DFT results

r2SCAN with HSE06 band edges run on monoclinic TmMoO4F [#12], N incorporated on the O sublattice (N_{O}), 8j site at (0.21, 0.31, 0.16), most favorable growth conditions for the defect finished: energy of defect formation with the Fermi level at the gap centre = 3.51 eV
r2SCAN with HSE06 band edges run on cubic MgO [#225], La incorporated on the Mg sublattice (La_{Mg}), at the allowed chemical potentials that minimize its formation energy (remark: further charges may be stable) finished: energy of defect formation with the Fermi level at the gap centre = 2.45 eV
r2SCAN with HSE06 band edges run on monoclinic La2O2(SO4) [#15], C incorporated on the O sublattice (C_{O}), 8f position, fractional coordinates 0.09, 0.37, 0.79, synthesis conditions most favouring the defect (remark: further charges may be stable) finished: energy of defect formation with the Fermi level at the gap centre = 5.11 eV
r2SCAN with HSE06 band edges run on orthorhombic BaZn2O3 [#71], Zn vacancy defect (Vac_{Zn}), at the allowed chemical potentials that minimize its formation energy finished: energy of defect formation with the Fermi level at the gap centre = 0.90 eV
r2SCAN+rVV10 with HSE06 band edges run on orthorhombic Rb2CuTaSe4 [#70], N incorporated on the Se sublattice (N_{Se}), at the allowed chemical potentials that minimize its formation energy (remark: further charges may be stable) finished: energy of defect formation with the Fermi level at the gap centre = 2.15 eV
r2SCAN with HSE06 band edges run on trigonal Rb2TbYO4 [#164], Zr incorporated on the Tb sublattice (Zr_{Tb}), at the allowed chemical potentials that minimize its formation energy (remark: further charges may be stable) finished: energy of defect formation with the Fermi level at the gap centre = -0.65 eV
r2SCAN with HSE06 band edges run on Mg5ZnO6 [C2/m], Dy on Zn's site, in the growth that favours it most finished: energy of defect formation with the Fermi level at the gap centre = 1.22 eV
r2SCAN with HSE06 band edges run on orthorhombic LaTa3O9 [#62], Zr incorporated on the La sublattice (Zr_{La}), at the allowed chemical potentials that minimize its formation energy (remark: further charges may be stable) finished: energy of defect formation with the Fermi level at the gap centre = -0.10 eV
r2SCAN+rVV10 with HSE06 band edges run on antifluorite K2PtCl6 [#225], interstitial H atom (H_{i}), at the allowed chemical potentials that minimize its formation energy finished: energy of defect formation with the Fermi level at the gap centre = 1.04 eV
r2SCAN+rVV10 with HSE06 band edges run on Mg2SnSiAs4 [I-4], Si on Sn's site, in the growth that favours it most finished: energy of defect formation with the Fermi level at the gap centre = 0.14 eV
r2SCAN with HSE06 band edges run on K2Pb(OH)6 [R-3], K vacancy, in equilibrium with the phases into which the crystal would decompose (remark: further charges may be stable) finished: energy of defect formation with the Fermi level at the gap centre = 2.02 eV
r2SCAN with HSE06 band edges run on Na6CdCl8 [Fm-3m], O on Cl's site, site 24e at 0.24 0 0, in the growth that favours it most finished: energy of defect formation with the Fermi level at the gap centre = 2.05 eV
r2SCAN with HSE06 band edges run on monoclinic OsSbSe [#14], Br incorporated on the Se sublattice (Br_{Se}), at the allowed chemical potentials that minimize its formation energy (remark: further charges may be stable) finished: energy of defect formation with the Fermi level at the gap centre = 2.09 eV
r2SCAN with HSE06 band edges run on rhombohedral Ag2Cd3P10 [#160], Cd vacancy defect (Vac_{Cd}), at the allowed chemical potentials that minimize its formation energy (remark: further charges may be stable) finished: energy of defect formation with the Fermi level at the gap centre = 1.53 eV
r2SCAN with HSE06 band edges run on orthorhombic MgBeO2 [#33], interstitial H atom (H_{i}), at the allowed chemical potentials that minimize its formation energy finished: energy of defect formation with the Fermi level at the gap centre = 1.79 eV
r2SCAN+rVV10 with HSE06 band edges run on orthorhombic K3NbSe4 [#62], Ba incorporated on the K sublattice (Ba_{K}), 8d site (0.06, 0.55, 0.29), growth conditions most favorable to the defect (remark: further charges may be stable) finished: energy of defect formation with the Fermi level at the gap centre = 0.18 eV